First-principles data

With r2SCAN+U with independent particles and HSE06's gap, we obtain for Fe9O10 [No. 2] (gap: HSE06, wavelength: 589, thickness: 500) an α at λ = 589 nm of 13.22 per μm, a maximum theoretical power conversion efficiency (PCE) of a solar absorber layer 500 nm thick of 24.1 % and an ε∞ (IPA) of 5.32.